{"formula": "tetragonal CHfN2V2", "sg": "I4mm", "xc": "HSE06", "cell volume V [Å³]": 118.5, "number of atoms in the cell": 12}
{"formula": "orthorhombic Si6Ta2V", "sg": "C222", "xc": "GGA-PBE", "unit-cell volume (Z = 2) [Å³]": 254.9}
{"formula": "orthorhombic BReSi", "sg": "Pnma", "xc": "r²SCAN", "unit cell volume [Å³]": 135.1, "number of atoms in the cell": 12}
{"formula": "trigonal CaCl2 (calcium chloride)", "sg": "P-3m1", "xc": "r2SCAN+rVV10", "cell volume V [Å³]": 82.74, "number of atoms in the cell": 3, "volume per atom [Å³]": 27.58}
{"formula": "tetragonal RuScSi2Y", "sg": "I-4m2", "xc": "r²SCAN", "unit cell volume (10 atoms) [Å³]": 180.8, "volume per atom [Å³]": 18.08}
{"formula": "orthorhombic BaCaPb", "sg": "Pnma", "xc": "r²SCAN", "unit cell volume [Å³]": 467.2, "number of formula units Z": 4, "volume per atom [Å³]": 38.93}
{"formula": "Sc2O2Se", "sg": "Fddd", "xc": "r²SCAN", "volume of the conventional unit cell [Å³]": 580.0, "number of formula units Z": 8}
{"formula": "orthorhombic Al2In2PSb3", "sg": "Pmm2", "xc": "PET-MAD-S 1.6 (machine-learned potential)", "cell volume [Å³]": 236.3, "number of formula units Z": 1}
{"formula": "cubic K2TiF6 (potassium fluorotitanate)", "sg": "Fm-3m", "xc": "LDA", "unit-cell volume [Å³]": 501.2, "number of formula units Z": 4}
{"formula": "tetragonal BaK3MgSi", "sg": "P4/nmm", "xc": "GGA-PBEsol", "volume of the conventional unit cell (12 atoms) [Å³]": 586.1}
{"formula": "orthorhombic CrRh20V3", "sg": "Fmm2", "xc": "r²SCAN", "conventional cell volume (96 atoms) [Å³]": 1295}
{"formula": "HgZn3STe3", "sg": "R3m", "xc": "r²SCAN", "cell volume (hexagonal axes) [Å³]": 668.3, "number of formula units Z": 3}
{"formula": "monoclinic Mo4S7Se", "sg": "Cm", "xc": "PBE+D3(BJ)", "cell volume V [Å³]": 421.8, "number of formula units Z": 2}
{"formula": "tetragonal BeCdHg2Te4", "sg": "I-4", "xc": "TPSSh", "cell volume V [Å³]": 510.5, "number of formula units Z": 2}
{"formula": "monoclinic Si2Sn", "sg": "C2/m", "xc": "GFN1-xTB (tight binding)", "unit cell volume [Å³]": 568.0, "number of formula units Z": 8}
{"formula": "monoclinic K2Se6Tc3", "sg": "C2/c", "xc": "r²SCAN", "unit-cell volume (Z = 8) [Å³]": 2167}
{"formula": "orthorhombic SiO2 (silica)", "sg": "C2221", "xc": "PET-MAD-S 1.6 (machine-learned potential)", "unit cell volume [Å³]": 355.8, "number of formula units Z": 8}
{"formula": "orthorhombic Nb2O5 (niobium(V) oxide)", "sg": "Pbam", "xc": "MACE-MPA-0 (machine-learned potential)", "cell volume (Z = 2) [Å³]": 248.1}
{"formula": "tetragonal AuCa5Pd4", "sg": "P4/mmm", "xc": "r²SCAN", "volume of the unit cell (Z = 1) [Å³]": 219.1, "volume per atom [Å³]": 21.91}
{"formula": "orthorhombic Hg3K3Rb3SeTe2", "sg": "Imm2", "xc": "BEEF-vdW", "unit cell volume [Å³]": 949.6, "number of atoms in the cell": 24}
{"formula": "rhombohedral C2NbY", "sg": "R-3m", "xc": "GGA-PBE", "volume of the unit cell (hexagonal axes) [Å³]": 159.8, "number of atoms in the cell": 12}
{"formula": "tetragonal FNa3O4Se", "sg": "I4/mcm", "xc": "GGA-PBEsol", "volume of the conventional unit cell (36 atoms) [Å³]": 463.9, "volume per atom [Å³]": 12.89}
{"formula": "cubic FeScTe", "sg": "F-43m", "xc": "r²SCAN", "cell volume V (Z = 4) [Å³]": 232.9}
{"formula": "SrCuGaSi2", "sg": "I-4m2", "xc": "r²SCAN", "unit-cell volume [Å³]": 184.3, "number of formula units Z": 2}
{"formula": "tetragonal AlCo2Ti", "sg": "P4/mmm", "xc": "EAM (force field)", "volume of the conventional unit cell [Å³]": 55.49, "number of atoms in the cell": 4}
{"formula": "tetragonal AgAu2Zn", "sg": "P4/mmm", "xc": "r²SCAN", "volume of the conventional unit cell [Å³]": 66.00, "number of atoms in the cell": 4}
{"formula": "monoclinic Al2BGa3N6", "sg": "Cm", "xc": "revTPSS", "cell volume V (Z = 2) [Å³]": 244.9}
{"formula": "monoclinic CuF6NaV", "sg": "Pc", "xc": "r²SCAN", "cell volume (Z = 2) [Å³]": 234.2}
{"formula": "rhombohedral Ag2C2CdO6", "sg": "R-3", "xc": "r²SCAN", "cell volume V (hexagonal axes) [Å³]": 401.9, "number of atoms in the cell": 33, "volume per atom [Å³]": 12.18}
{"formula": "trigonal Cl6KMnRh", "sg": "P312", "xc": "r2SCAN+U+rVV10", "unit-cell volume [Å³]": 235.6, "number of atoms in the cell": 9}
{"formula": "cubic Ho6Mn23", "sg": "Fm-3m", "xc": "r²SCAN", "volume of the conventional unit cell (116 atoms) [Å³]": 2045}
{"formula": "cubic GaSbO4 (gallium antimonate)", "sg": "F-43m", "xc": "r²SCAN", "remark": "doubtful: two programs disagree under PBEsol", "unit-cell volume [Å³]": 594.4, "number of formula units Z": 4}